Simulation summary

Task: estimate the r²SCAN result for a Cd-for-Ag substitution in Ca₂Pd₃AgAs₄ in #115 (on 1 of 4 sublattice sites).
Answer: unit-cell parameter a 4.343 Å, unit cell dimension c 10.45 Å, doped-site bond distance d_avg, averaged over the 4 nearest neighbours 2.684 Å and ΔV_atom/V_atom 0.608 %

Q: What does r²SCAN+rVV10 give for RbHgPdCl₅ in #15?
A: The formation energy relative to the convex hull is 85 meV/atom, the atomisation energy per atom is 2.69 eV per atom, the calculated density is 4.22 g/cm³ and the formation energy per atom including spin-orbit coupling is -1.118 eV per atom.

Q: What does r²SCAN give for ErTiSi in P4/nmm?
A: The reflection dip wavelength λ_dip is 720 nm and the reflectance at the dip is 41 %.

Task: estimate the r²SCAN result for CaPbF₆ (calcium hexafluoroplumbate) in #225.
Answer: me* 1.10 mₑ

Task: estimate the r²SCAN result for Ni7Si2Sb in I4/mmm.
Answer: zz component of the Si electric-field-gradient tensor in its principal axis system 0.14 ×10²¹ V/m², ηQ(Si) 0.00, zz component of the Sb electric-field-gradient tensor in its principal axis system -0.70 ×10²¹ V/m², ηQ(Sb) 0.00, magnitude of the Sb quadrupole coupling constant 9.15 MHz and position of the highest-frequency peak in the antimony NQR spectrum 2.75 MHz

Q: What does r²SCAN+U give for Dy₂VO₅ in #14?
A: The electron effective mass along the b axis is 2.8 mₑ, the electron effective mass along a direction 2° from [101] is 24 mₑ and the electron effective mass along a direction 20° from [10−1] is 29 mₑ.

Task: estimate the r²SCAN result for La₂Zn₃Ge in #25 (remark: metallic, and in good metals electrons carry most of the heat).
Answer: bulk/shear modulus ratio 2.06, longitudinal wave speed cL 4.11 km s⁻¹, speed of sound (transverse waves) 2.23 km s⁻¹, mean sound velocity vm 2.49 km s⁻¹, θD 259 K and minimum phonon thermal conductivity 0.58 W/(m K)

Q: What does r²SCAN+rVV10 give for Ga3AsS3 in Pc?
A: The shear modulus is 31 GPa and the Young's modulus E is 76 GPa.

Task: estimate the r²SCAN result for Ca₄CuAgN₂ in #38.
Answer: calculated Eg 0.00 eV

Task: estimate the r²SCAN result for BeB₁₂C₂ in #166.
Answer: elastic stiffness C11 570 GPa, elastic stiffness C12 119 GPa, elastic stiffness C13 44.1 GPa, elastic stiffness C33 519 GPa, elastic stiffness C44 121 GPa and elastic stiffness C14 5.5 GPa

Q: What does r²SCAN+rVV10 give for Cmcm TiSi2(021) on Pbca ZnAs(100)?
A: The shortest distance across the interface is 2.32 Å and the interface dipole Δ is -0.0482 eV.

Q: What does r²SCAN give for SrCa₂Au₆ in #71?
A: The zz component of the Sr electric-field-gradient tensor in its principal axis system is -2.66 ×10²¹ V/m², the ηQ(Sr) is 0.39, the magnitude of the Sr quadrupole coupling constant is 19.6 MHz, the position of the highest-frequency peak in the strontium NQR spectrum is 3.23 MHz, the zz component of the Ca electric-field-gradient tensor in its principal axis system is 0.74 ×10²¹ V/m² and the ηQ(Ca) is 0.59.

Task: estimate the r²SCAN result for CaTc₂F₁₁ in #140.
Answer: heat of formation -2.75 eV per atom

Q: What does r²SCAN+rVV10 give for ZrTa2Se6 in C2/m?
A: The elastic stiffness C44 is 41.0 GPa, the elastic stiffness C55 is 28.0 GPa, the elastic stiffness C66 is 25.6 GPa, the elastic stiffness C15 is 3.7 GPa, the elastic stiffness C25 is 10.6 GPa and the elastic stiffness C35 is 30.2 GPa.

Task: estimate the r²SCAN result for ScAu₇Zn₅ in #44.
Answer: ρλ product along the least favorable axis 16.5 ×10⁻¹⁶ Ω m²

Q: What does PET-MAD-S 1.6 (machine-learned potential) give for Na₄SiCN₄ in #12?
A: The average volume per atom is 14.5 Å3/atom.

Q: What does r²SCAN give for orthorhombic potassium rhodanide?
A: The ε∞ is 2.76, the ε_ion is 2.86, the refractive index n is 1.66, the double refraction is 0.219, the below-bandgap Fresnel reflectance is 0.062 and the electronic polarizability αe is 7.40 Å³ per formula unit.
In the lab, it shows a refractive index of 1.66 (at 589 nm).

Q: What does r²SCAN give for ZrMnRh2 in Fm-3m?
A: The unscreened Drude ħω_p is 3.75 eV, the ħω of the lowest plasmon is 12.65 eV, the plasmonic FOM (−Re ε/Im ε) at 633 nm is 0.08, the solar energy absorption of an opaque layer is 44 %, the T_vis of a 10 nm film is 27 % and the average interband contribution to Im(ε) in the 800–2500 nm range is 37.

Task: estimate the r²SCAN result for MnIn₂Zr₂S₆ in #12 (remark: has imaginary modes; without LO-TO splitting).
Answer: highest optical phonon frequency at Γ 320 cm-1

Q: What does HSE06 give for the (011) surface of post-perovskite MgGeO3 in Cmcm (ending in O over O and O, from the bulk band edges)?
A: The surface electron affinity (EA) is 4.75 eV.

Q: What does r²SCAN give for Y2Rh5AgGe2 in P4/mbm?
A: The average volume per atom is 16.9 Å3/atom.

Q: What does r²SCAN+U give for CsNiAsF₆ in #5?
A: The me* is 19.00 mₑ.

Task: estimate the HSE06 result for β′-As2Te3 in P21/m.
Answer: ni at room temperature 7e+13 cm^-3, ni at 600 K 1.3e+17 cm^-3 and ni at 900 K 2.6e+18 cm^-3

Task: estimate the r²SCAN with HSE06 band edges result for Ti on Ta's site in Ca4Ta2O9 in P21/c (site 4e at 0.33 0.51 0.16).
Answer: ZPL (e⁻ capture at q = 0) 4.41 eV, relaxation energy E_rel (electron capture, initial charge 0) 1.47 eV, mean phonon energy Eph for capture of an electron by the 0 charge state 56 meV, lower bound on the Huang–Rhys factor S for electron capture in charge state 0 26.1, classical NMP barrier (e⁻ capture, initial charge state 0) 1.48 eV and PL peak position for radiative electron capture by the 0 charge state 2.95 eV

Task: estimate the r²SCAN+rVV10 result for the 57Fe Mössbauer spectrum of C₁₁H₈Fe₂O₇Te₂ in #2.
Answer: mean isomer shift δ (vs. α-Fe) -0.18 mm/s

Q: What does PET-OMat-S (machine-learned potential) give for TiMo₄Al₃ in #139?
A: The min. optical phonon freq. at Γ (imag. as negative) is 93.14 cm-1.

Q: What does r²SCAN+U+rVV10 give for CoSb₂S₂O₄F₁₂ in #2?
A: The phonon contribution to the Helmholtz free energy (T = 50 K) is 62 meV/atom, the phonon contribution to the Helmholtz free energy (T = 100 K) is 58 meV/atom, the phonon contribution to the Helmholtz free energy (T = 200 K) is 43 meV/atom, the phonon contribution to the Helmholtz free energy (T = 298 K) is 20 meV/atom, the phonon contribution to the Helmholtz free energy (T = 600 K) is -88 meV/atom and the phonon contribution to the Helmholtz free energy (T = 1000 K) is -287 meV/atom.

Task: estimate the r²SCAN result for InTaO4 in Pnc2 (at 300 K).
Answer: phonon frequency at which cumulative κ_lat reaches 50% of the total 63 cm-1 and phonon frequency at which cumulative κ_lat reaches 90% of the total 164 cm-1

Q: What does r²SCAN with spin–orbit coupling give for n-type carriers in YSc(AsO₄)₂ in #119?
A: The peak thermoelectric power factor per relaxation time at room temperature for a thermopower magnitude of 100 μV/K or more is 6.4 ×10¹⁰ W/(m K² s).

Task: estimate the r²SCAN+rVV10 result for AgBr₂Cl in #8.
Answer: formation energy relative to the convex hull 39 meV/atom, atomisation energy per atom 2.17 eV per atom and calculated density 4.76 g/cm³

Task: estimate the r²SCAN result for the (103) surface of SrCo2As2 in I4/mmm (ending in Co over As).
Answer: Δz of surface Co (positive away from the slab center) -0.37 Å

Task: estimate the r²SCAN result for HfTiFeCo in #216.
Answer: calculated Eg 0.00 eV